Computed values

| Crystal | Symmetry | Theory | Unit cell volume (8 atoms) [Å³] | Volume per atom [Å³] |
|---|---|---|---|---|
| CuAgPb2N2O2 | Pm | r²SCAN | 143.5 | 17.94 |